Simulation summary

silicon lithium oxide glass (Li/(Si+Li) = 0.33)
functional: r²SCAN+rVV10
remark: a learned potential made the glass
minimum thermal conductivity at 300 K (Cahill-Pohl model): 1.1 W/mK
Cahill-Pohl lower limit to the thermal conductivity at high T: 1.3 W/mK
longitudinal sound velocity v_l: 5.84 km/s
transverse sound velocity v_t: 3.51 km/s

HfAlON glass (30.7 at.% Hf, 3.8 at.% Al, 62.2 at.% O and 3.3 at.% N)
functional: r²SCAN+rVV10
remark: a learned potential made the glass
minimum thermal conductivity at 300 K (Cahill-Pohl model): 0.96 W/mK
Cahill-Pohl lower limit to the thermal conductivity at high T: 1.1 W/mK
longitudinal sound velocity v_l: 5.05 km/s
transverse sound velocity v_t: 2.64 km/s

hafnium niobium bismuth oxide glass (Nb/(Hf+Nb+Bi) = 0.25, Bi/(Hf+Nb+Bi) = 0.06)
functional: r²SCAN+rVV10
remark: a learned potential made the glass
minimum thermal conductivity at 300 K (Cahill-Pohl model): 0.85 W/mK
Cahill-Pohl lower limit to the thermal conductivity at high T: 0.93 W/mK
longitudinal sound velocity v_l: 4.52 km/s
transverse sound velocity v_t: 2.39 km/s

Te-Sb-As-Se glass (27 at.% Sb, 17 at.% As and 6 at.% Se, balance Te)
functional: r²SCAN+rVV10
remark: a learned potential made the glass; its conductivities tend to be high
minimum thermal conductivity at 300 K (Cahill-Pohl model): 0.24 W/mK
Cahill-Pohl lower limit to the thermal conductivity at high T: 0.24 W/mK
longitudinal sound velocity v_l: 2.22 km/s
transverse sound velocity v_t: 1.17 km/s

Te-S-Si glass (40 at.% S and 8 at.% Si, balance Te)
functional: r²SCAN+rVV10
remark: a learned potential made the glass; its conductivities tend to be high
minimum thermal conductivity at 300 K (Cahill-Pohl model): 0.27 W/mK
Cahill-Pohl lower limit to the thermal conductivity at high T: 0.27 W/mK
longitudinal sound velocity v_l: 2.32 km/s
transverse sound velocity v_t: 1.27 km/s

Se-Ge-Ga glass (15 at.% Ge and 10 at.% Ga, balance Se)
functional: r²SCAN+rVV10
remark: a learned potential made the glass; its conductivities tend to be high
minimum thermal conductivity at 300 K (Cahill-Pohl model): 0.26 W/mK
Cahill-Pohl lower limit to the thermal conductivity at high T: 0.26 W/mK
longitudinal sound velocity v_l: 2.18 km/s
transverse sound velocity v_t: 1.19 km/s

Se-Sb-Sn glass (27 at.% Sb and 8 at.% Sn, balance Se)
functional: r²SCAN+rVV10
remark: a learned potential made the glass; its conductivities tend to be high
minimum thermal conductivity at 300 K (Cahill-Pohl model): 0.27 W/mK
Cahill-Pohl lower limit to the thermal conductivity at high T: 0.27 W/mK
longitudinal sound velocity v_l: 2.29 km/s
transverse sound velocity v_t: 1.21 km/s

Si0.652B0.12N0.228:H glass (8 at.% H, 2.279 g/cm3)
functional: r²SCAN+rVV10
remark: a learned potential made the glass; the alloy has partly unmixed
minimum thermal conductivity at 300 K (Cahill-Pohl model): 1.2 W/mK
Cahill-Pohl lower limit to the thermal conductivity at high T: 1.5 W/mK
longitudinal sound velocity v_l: 7.85 km/s
transverse sound velocity v_t: 4.58 km/s

tantalum aluminum oxide glass (Al/(Ta+Al) = 0.25)
functional: r²SCAN+rVV10
remark: a learned potential made the glass
minimum thermal conductivity at 300 K (Cahill-Pohl model): 0.82 W/mK
Cahill-Pohl lower limit to the thermal conductivity at high T: 0.89 W/mK
longitudinal sound velocity v_l: 4.36 km/s
transverse sound velocity v_t: 2.37 km/s

AlON glass (44.3 at.% Al, 34 at.% O and 21.7 at.% N)
functional: r²SCAN+rVV10
remark: a learned potential made the glass
minimum thermal conductivity at 300 K (Cahill-Pohl model): 1.5 W/mK
Cahill-Pohl lower limit to the thermal conductivity at high T: 2.1 W/mK
longitudinal sound velocity v_l: 8.78 km/s
transverse sound velocity v_t: 4.88 km/s

Se-Ge-P glass (36 at.% Ge and 11 at.% P, balance Se)
functional: r²SCAN+rVV10
remark: a learned potential made the glass; its conductivities tend to be high
minimum thermal conductivity at 300 K (Cahill-Pohl model): 0.32 W/mK
Cahill-Pohl lower limit to the thermal conductivity at high T: 0.33 W/mK
longitudinal sound velocity v_l: 2.59 km/s
transverse sound velocity v_t: 1.41 km/s

amorphous Ba45Te55 oxide
functional: r²SCAN+rVV10
remark: a learned potential made the glass
minimum thermal conductivity at 300 K (Cahill-Pohl model): 0.44 W/mK
Cahill-Pohl lower limit to the thermal conductivity at high T: 0.45 W/mK
longitudinal sound velocity v_l: 2.89 km/s
transverse sound velocity v_t: 1.51 km/s